formula & space group & method & result \\
\hline
rhombohedral CsRuS2O8 & R-3 & r²SCAN & electron mass (in the ab plane) 26 m_e \\
trigonal MoW2Se2S4 & P3m1 & r²SCAN+rVV10 & electron mass (in the ab plane) 0.44 m_e \\
orthorhombic CrAg2O4 & Fddd & r²SCAN & electron mass (along b) 0.74 m_e; electron mass (along a) 1.5 m_e; electron mass (along c) 2.3 m_e \\
triclinic TiPbTlBr6 & P1 & r²SCAN+U+rVV10 & electron mass (at 12° from b) 4.8 m_e; electron mass (at 24° from [11−1]) 9.2 m_e; electron mass (at 24° from [101]) 11 m_e \\